First-principles data

According to r2SCAN meta-GGA, terbium monotelluride (TbTe) in P6_3/mmc has a density of 7.99 g/cm^3 and a density of states at the Fermi level of 0.632 per eV per atom.

At the r2SCAN meta-GGA level, Au3CuSc4 in Im-3m shows a density of 9.166 g/cm^3, a mean nearest-neighbour distance of 2.906 Å, a cell length a of 6.711 Å, a mean Au–neighbor distance (8 nearest neighbors) of 2.906 Å and a mean Cu–neighbor distance (8 nearest neighbors) of 2.906 Å.